Within DFT-HSE06, Ir4BiSb3P4 [P1] is found to have an E_mix (ref. IrSbP and IrBiP, both P21/c) of 6.273 meV atom⁻¹. Within PET-OMat-S (machine-learned potential), trigonal GaAl5B2N8 [No. 156] is found to have a formation energy of -1.0 eV/atom. The (100) surface of Ba2HgS3 [Pnma] (ending in Ba over S (out of HgS), Ba, S, Hg (out of HgS) and S, from the bulk band edges) was studied in DFT-HSE06, where its VBM depth below vacuum equals 3.5 eV. Within r2SCAN+rVV10, LaY3Te4 [Cmmm] is found to have an electric field gradient Vzz at La of 0.21 ×10²¹ V/m², a La quadrupolar asymmetry parameter ηQ of 0.30, a La quadrupolar coupling constant CQ (absolute value) of 1.03 MHz and a highest nuclear quadrupole resonance frequency of lanthanum of 0.219 MHz. Within DFT (LDA), a neutral Sc vacancy in InScO3 [R3m] (35-atom cell) is found to have a M_tot per cell of 3 μ_B and a maximum site-projected spin moment of 0.681 μ_B. Within r2SCAN+U, orthorhombic CsCuCrF6 [No. 74] is found to have a distance between the nearest chromium and fluorine atoms of 1.90 Å, a distance between the nearest copper and fluorine atoms of 1.90 Å and a distance between the nearest cesium and fluorine atoms of 3.08 Å. PdAs2 (100)/SnO (001) was studied in r2SCAN+rVV10 with HSE06 band edges (remark: this method failed a lab check: a barrier's change between two metals on one substrate), where its electron injection barrier equals -0.16 eV and its hole injection barrier equals 0.41 eV. Within PBEsol+SOC, tetragonal ScHfN2 [No. 123] is found to have a ħω_ph at 50% of cumulative ρ(77 K) of 18 meV. Ga on Sn's site in 4H-SnS2 [P63mc] (in the growth that favours it most) was studied in r2SCAN+rVV10 with HSE06 band edges, where its defect formation energy with EF halfway between the VBM and CBM equals 1.15 eV. Li3AlAs2 [Ibam] was studied in DFT-r2SCAN, where its CBM effective mass equals 0.61 m₀. monoclinic C8H16O5Sn [No. 15] was studied in r2SCAN+rVV10, where its energy above hull (E_hull) equals 119 meV atom⁻¹, its cohesion energy equals 4.40 eV/atom, its density equals 1.93 g/cm3 and its DFT+SOC formation energy equals -0.503 eV/atom. tetragonal ScPd5Sb [No. 123] was studied in DFT-HSE06, where its calculated Eg (with SOC) equals 0.00 eV. Ba2ErCu3O7 [Pmmm] was studied in DFT-r2SCAN, where its orbital-resolved DOS at EF for Ba 5d (eV⁻¹ per Ba atom) equals 0.015, its orbital-resolved DOS at EF for Er 5d (eV⁻¹ per Er atom) equals 0.009, its orbital-resolved DOS at EF for Cu 3d (eV⁻¹ per Cu atom) equals 0.32 and its orbital-resolved DOS at EF for O 2p (eV⁻¹ per O atom) equals 0.19. Within DFT-r2SCAN, Na3CoO2 [P42/mnm] (at 300 K) is found to have a lattice thermal conductivity κL of an individual 100 nm crystallite along the a axis of 1.8 W/mK, a lattice thermal conductivity κL of an individual 100 nm crystallite along the b axis of 1.8 W/mK and a c-axis κph within one 100 nm crystallite of 2.0 W/mK. Zr4Ni3Rh [Pmm2] was studied in DFT-r2SCAN, where its electric field gradient Vzz at Rh equals -8.64 ×10²¹ V/m² and its Rh quadrupolar asymmetry parameter ηQ equals 0.97. Within DFT-r2SCAN, SrPtSn4 [Cmcm] is found to have a N(EF) with SOC of 0.42 per eV per atom. Within PBEsol+DMFT, tetragonal Fe4IrCoSi2 [No. 115] is found to have a largest long-lived d-shell local moment in the paramagnetic state of 2.461 μ_B and a maximum instantaneous local moment of a d shell of 2.691 μ_B. Within DFT-r2SCAN, Cu2MnCr3Se8 [R-3m] (remark: metallic, and in good metals electrons carry most of the heat) is found to have a B/G of 2.58, a compressional wave velocity of 4.54 km s⁻¹, a shear sound velocity of 2.30 km s⁻¹, a Debye sound velocity vD of 2.58 km s⁻¹, a θD of 282 K and a theoretical minimum κL of 0.69 W/mK. Within MACE-MPA-0 (machine-learned potential), orthorhombic GaAlBi2 [No. 39] is found to have a transverse sound velocity vt of the polycrystalline aggregate of 1.670 km s⁻¹ and an elastic-constant Debye temperature TD of 174.0 K. Within DFT-r2SCAN, tetragonal Pd5GaBi [No. 123] is found to have a stiffness matrix element C11 of 178 GPa, a stiffness matrix element C12 of 114 GPa, a stiffness matrix element C13 of 122 GPa, a stiffness matrix element C33 of 191 GPa, a stiffness matrix element C44 of 67.5 GPa and a stiffness matrix element C66 of 62.7 GPa. tetragonal SmZn2Al2(101) [No. 139] (outermost layer Zn, subsurface Al) was studied in DFT-r2SCAN, where its isotropic surface stress f (tensile positive) equals 2.0 N/m. rhombohedral BeAlPTe [No. 160] was studied in HSE06+D3, where its atomic volume equals 21 Å3/atom. monoclinic Ni2AgCu5 [No. 12] (+1% (010) biaxial strain) was studied in EAM (force field), where its atomic volume equals 13 Å3/atom. Within DFT-PBEsol, ScIr3Al2 [P4/mmm] (remark: without LO-TO splitting) is found to have an ω_max(Γ) of 414 cm⁻¹.